Simulation summary

NiCu3 [P-6m2, no. 187] / r²SCAN / conventional cell volume: 44.64 Å³ / number of formula units Z: 1 / volume per atom: 11.16 Å³
LaCu2InO5 [Pc, no. 7] / r²SCAN / conventional cell volume (Z = 4): 483.5 Å³
PbSiGe2 [P3m1, no. 156] / PBE / conventional cell volume (Z = 1): 108.2 Å³
CsCl-type TmAu [Pm-3m, no. 221] / MACE-MPA-0 (a learned potential that was trained on PBE), at its own relaxed structure and not DFT's / conventional cell volume (2 atoms): 44.96 Å³
Sn6C5Ge [P3m1] / rVV10 / conventional cell volume (12 atoms): 223.9 Å³
Sb2Te [P4/nmm, no. 129] / PBE+D3(BJ) / conventional cell volume: 166.9 Å³ / number of formula units Z: 2
WMo2Si6 [C222, no. 21] / r²SCAN / conventional cell volume: 240.0 Å³ / number of formula units Z: 2
C16H32Cl2Ga2N2O2 [P-1] / r2SCAN+rVV10 / conventional cell volume (56 atoms): 531.4 Å³
La2S2Po [C2/m, no. 12] / r²SCAN / conventional cell volume (Z = 2): 314.0 Å³
Zr3GeSi2N8 [Pm] / LDA / conventional cell volume: 186.4 Å³ / number of formula units Z: 1
Cu3AlP2 [Pmm2] / r2SCAN+rVV10 / conventional cell volume (72 atoms): 1104 Å³
half-Heusler TiNiSb / rev-vdW-DF2 / conventional cell volume (Z = 4): 207.4 Å³ / volume per atom: 17.28 Å³
SrPb3Cu2O6 [C2, no. 5] / PBEsol / conventional cell volume: 351.5 Å³ / number of formula units Z: 2
Ca3MgSe4 [Pm-3m, no. 221] / PET-OMAD-S (machine-learned potential) / conventional cell volume (Z = 1): 193.0 Å³ / volume per atom: 24.13 Å³
RuNiGe2 [Pmc21, no. 26] / PET-OMat-S (machine-learned potential) / conventional cell volume (Z = 2): 114.7 Å³ / volume per atom: 14.34 Å³
TlAcOF2 [P4/nmm, no. 129] / vdW-DF-cx / conventional cell volume (10 atoms): 194.6 Å³
2H-CrS2 [P63/mmc] / LDA / conventional cell volume: 93.19 Å³ / number of atoms in the cell: 6
NbPb2S5Se [P3m1, no. 156] / rev-vdW-DF2 / conventional cell volume: 206.2 Å³ / number of formula units Z: 1
Mn5Rh6CoC3 [Pmma, no. 51] / PBE / conventional cell volume (Z = 2): 368.4 Å³ / volume per atom: 12.28 Å³
Cs2AuF [Cmcm, no. 63] / HSE06 / conventional cell volume: 576.2 Å³ / number of atoms in the cell: 16 / volume per atom: 36.01 Å³
ScCuZn [P-62m, no. 189] / r²SCAN / conventional cell volume: 144.5 Å³ / number of atoms in the cell: 9
FeCu2Ga3 [P4/mmm, no. 123] / HSE06 / conventional cell volume (6 atoms): 77.08 Å³ / volume per atom: 12.85 Å³
IrCu3 [Cmmm, no. 65] / PET-OMat-S (machine-learned potential) / conventional cell volume (8 atoms): 103.6 Å³
ε-Fe5Al8 / r²SCAN / conventional cell volume: 681.7 Å³ / number of formula units Z: 4
Cd3SnS2Se2 [Cmmm, no. 65] / r2SCAN+SOC / conventional cell volume (Z = 2): 362.3 Å³
ordered CdSe0.25Te0.75 [P3m1, no. 156] / PET-OMAD-S (machine-learned potential) / conventional cell volume: 261.4 Å³ / number of atoms in the cell: 8 / volume per atom: 32.67 Å³
La2Sc2Ge2N [I4/mmm] / PET-MAD-S 1.6 (machine-learned potential) / conventional cell volume: 308.7 Å³ / number of atoms in the cell: 14
InGa2Sb3 [P3m1, no. 156] / PBEsol / conventional cell volume: 182.9 Å³ / number of atoms in the cell: 6
MnFe [Pm-3m, no. 221] / MEAM (force field) / conventional cell volume: 24.03 Å³ / number of formula units Z: 1
SrHfGeO5 [C2/c, no. 15] / r²SCAN / conventional cell volume (Z = 4): 447.7 Å³ / volume per atom: 13.99 Å³
YZr [P-6m2, no. 187] / r²SCAN / conventional cell volume: 55.08 Å³ / number of formula units Z: 1
LaPtSi [I41md, no. 109] / r²SCAN / conventional cell volume (12 atoms): 266.6 Å³